Computed values

With r2SCAN, we obtain for RhMnAs(11-21) surface (P-62m) a surface energy γ of 1.05 J m⁻².
Calculations on the (100) face of Ca3N2 (calcium nitride) (C2/m) with r2SCAN yield a surface energy γ of 0.77 J m⁻².
With r2SCAN, we obtain for AlMgON(100) surface (Pca2_1) (terminated by MgAlN over O) a surface energy γ of 1.91 J m⁻².
With r2SCAN, we obtain for AlCo6Sc12(301) surface (Im-3) a surface energy γ of 1.58 J m⁻².
Calculations on the (10-11) surface of Zr5AgSb3 (P63/mcm) (ending in half a plane of Ag over Zr) with r2SCAN yield a surface energy γ of 1.41 J m⁻².
With r2SCAN, we obtain for TaZrSr2O6(001) surface (C2/m) (terminated by half a plane of Ta over 2 O) a surface energy γ of 1.43 J m⁻².
Calculations on WAl2O6(2-1-11) surface (P-31m) with r2SCAN yield a surface energy γ of 1.66 J m⁻².
Calculations on NiPd5(110) surface (P4/mmm) (5.8 Å film) with HSE06 (remark: doubtful: it includes the strain energy of another functional's geometry) yield a surface energy γ of 1.43 J m⁻².
With rev-vdW-DF2, we obtain for CoMnTiGe(110) surface (F-43m) (6.1 Å film) (remark: doubtful: it includes the strain energy of another functional's geometry) a surface energy γ of 2.30 J m⁻².
When WC (P-6m2) is measured, the mean surface energy is 2.8 J/m². Calculations on hexagonal tungsten carbide(21-30) surface (P-6m2) with r2SCAN yield a surface energy γ of 4.12 J m⁻².
Calculations on the (10-10) surface of Fr2BiF6 (P-3m1) (11.4 Å film) with r²SCAN-L (remark: doubtful: it includes the strain energy of another functional's geometry) yield a surface energy γ of 0.17 J m⁻².
Calculations on ZrMgSc2As4(001) surface (I4/mmm) with r2SCAN yield a surface energy γ of 0.68 J m⁻².
Calculations on SrAs2O4(60-1) surface (C2) (terminated by As (out of SrAsO) over O, AsO, O, SrAsO, O, AsO, O, SrO (out of SrAsO) and SrAsO) with r²SCAN+rVV10 yield a surface energy γ of 0.26 J m⁻².
Calculations on the (310) surface of Ti5Sb (C2/m) with r2SCAN yield a surface energy γ of 1.57 J m⁻².
Calculations on RuMnNbTi(110) surface (P4mm) (15.0 Å film) with PBEsol yield a surface energy γ of 2.85 J m⁻².
Calculations on hexagonal SnMn3(0001) surface with r2SCAN yield a surface energy γ of 1.03 J m⁻².